When Sn-119 Mossbauer data on Ca$_{2}$PtSn (No. 11) is calculated with r2SCAN meta-GGA, the Sn Mössbauer isomer shift with respect to CaSnO$_{3}$ or SnO$_{2}$ is 1.82 mm/s, the ΔE$_{Q}$(Sn) is -0.40 mm/s, the principal component of the electric field gradient at the tin site is 4.83 ×10²¹ V/m² and the η of the EFG at Sn is 0.20.
When La$_{2}$PtP$_{2}$ (No. 194) is calculated with r2SCAN meta-GGA, the R(450 nm) is 33 %, the R(550 nm) is 38 %, the R(633 nm) is 39 % and the R(650 nm) is 39 %.
When In5GaP5As (P3m1) (+2% biaxial strain in the (11-20) plane, other dimensions held) is calculated with HSE06 hybrid DFT, the calculated VBM–CBM gap is 0.66 eV.
When AgGaTeS (No. 9) is calculated with r2SCAN+SOC (remark: The undoped crystal's own electrons and holes change the coefficient by 10 μV/K or more up to 10¹⁸ per cm³ at 900 K, and the second set's often at heavier doping and lower temperature too. Those values hang on the gap, and on giving electrons and holes the same relaxation time. r2SCAN usually makes a gap too narrow. HSE06 gives these bands a gap of 1.58 eV), the σ/τ (undoped, best-conducting axis, 600 K) is 0.00011 ×10¹⁸ per Ω m s, the σ/τ (undoped, best-conducting axis, 900 K) is 0.0069 ×10¹⁸ per Ω m s, the σ/τ (no doping, second principal direction, T = 600 K) is 8.5e-05 ×10¹⁸ per Ω m s, the σ/τ (no doping, second principal direction, T = 900 K) is 0.0061 ×10¹⁸ per Ω m s, the undoped electrical conductivity over relaxation time along the third principal axis at 600 K is 8e-05 ×10¹⁸ per Ω m s and the undoped electrical conductivity over relaxation time along the third principal axis at 900 K is 0.0056 ×10¹⁸ per Ω m s.
We ran r2SCAN+U on TbCu3Fe4O12 (Im-3) and found that its average second-order on-site IFC of Tb atoms is 116 N/m, its average second-order on-site IFC of Cu atoms is 359 N/m, its average second-order on-site IFC of Fe atoms is 243 N/m and its average second-order on-site IFC of O atoms is 206 N/m.
When Sr2MnO3Cl (P4/nmm) is calculated with r2SCAN+U, the compression modulus is 68 GPa.
When K$_{5}$Pr$_{4}$Si$_{4}$O$_{16}$F (No. 82) is calculated with r2SCAN meta-GGA, the compression modulus is 98 GPa.
When BaSrCaMgSi$_{2}$O$_{8}$ (No. 156) is calculated with r2SCAN meta-GGA (remark: has imaginary modes; without LO-TO splitting), the ω$_{max}$(Γ) is 1031 cm-1.
We ran r2SCAN meta-GGA on HgGa$_{2}$S$_{2}$Se$_{2}$ (No. 5) (+4.5% shear deformation between [100] and [010]) and found that its frequency of the lowest Γ-point optical mode (negative values denote imaginary frequencies) is 47.27 cm-1, its average ε$_{∞}$ is 6.803 and its orientationally averaged refractive index in the long-wavelength limit is 2.608.
We ran r2SCAN meta-GGA on VWRhAg (No. 47) and found that its transverse sound velocity v$_{t}$ of the polycrystalline aggregate is 2.818 km/s and its θ$_{D}$^el is 383.4 K.
When YbMnGe (Pnma) is calculated with r2SCAN meta-GGA, the compression modulus is 66 GPa.
When ordered CdSe$_{0.8}$Te$_{0.2}$ (No. 160) is calculated with Stillinger-Weber (force field), the G$_{VRH}$ is 27.57 GPa, the aggregate Young's modulus Y (VRH) is 69.90 GPa, the C$_{11}$ is 87.75 GPa, the C$_{12}$ is 31.58 GPa, the C$_{13}$ is 29.52 GPa and the C$_{33}$ is 94.81 GPa.